When lutetium cobalt boride (LuCo3B2) (#191) is calculated with SevenNet-0 (machine-learned potential), the cell volume (Z = 1) is 64.00 Å³. We ran PET-OMat-S (machine-learned potential) on barium magnesium copper phosphide (BaMgCu2P2) (#164) and found that its cell volume (Z = 1) is 113.9 Å³ and its volume per atom is 18.98 Å³. We ran rVV10 on Ga2GeS6Sn (#43) and found that its cell volume is 3902 Å³, its number of atoms in the cell is 160 and its volume per atom is 24.39 Å³. We ran r²SCAN on As2MnPd7Te2 (#139) and found that its cell volume (24 atoms) is 453.4 Å³ and its volume per atom is 18.89 Å³.